Computed values

HSE06 run on Sr2TeI2 (space group P-3m1) finished: computed minimum direct energy gap = 4.06 eV, computed SOC-corrected band gap = 3.22 eV, computed lowest direct bandgap including spin-orbit interaction = 3.88 eV
r²SCAN run on CaMnSb2 (space group No. 129), (100) surface, 4.3 Å thick (remark: not the ground state; doubtful) finished: E_vac − E_F = 4.1 eV
r²SCAN run on Sc5Pt2Bi (space group No. 140) finished: heat of formation = -1.0 eV/atom
HSE06 run on BaSrNiF6 (space group P-31c) finished: max. abs. magnetic moment per Ni atom (within atomic spheres) = 1.77 μ_B
r2SCAN+U and HSE06 run on Li8CoO6 (space group No. 185) finished: max. longitudinal piezo coefficient e = 0.11 C/m², largest longitudinal piezoelectric modulus d = 0.6 pC/N, largest shear component of the piezoelectric strain tensor = 0.8 pC/N, magnitude of the hydrostatic piezoelectric coefficient d_h = 1.5 pC/N, maximum longitudinal piezoelectric voltage coefficient = 8.9 mV m/N, max. thickness-mode k² = 0.1 %
PBEsol+DMFT at 600 K with a fixed double counting run on eta-Nb3Cr3C finished: magnetic-ion share of the DMFT DOS at the gap edge where that share is smaller (0 if gapless or if a wide band sets the gap) = 0.00 %
r²SCAN run on PrPS4 (space group No. 142) finished: average net Bader charge per Pr atom = 2.02 e, average net Bader charge per P atom = 1.64 e, average net Bader charge per S atom = -0.92 e
r²SCAN run on Re2Co3Al (space group Cmmm), no spin finished: theoretical density = 13.11 g/cm³, cohesive energy = 5.40 eV/atom, DOS at the Fermi level = 0.654 per eV per atom